Computed values

Pd5Cu2Zn2 in Cm
functional: r2SCAN
absorption of a small sphere in water (400 to 700 nm): 20 μm²/μm³
absorption of a small sphere in water (700 to 1350 nm): 4.3 μm²/μm³

C19H13BrO2 in P21
functional: HSE06
theoretical band gap: 3.58 eV